HSE06+D3(BJ) predicts that Ti2S3Te (space group P3m1) has a lowest optical-branch frequency at the BZ center (negative for an imaginary mode) of 43.92 cm⁻¹.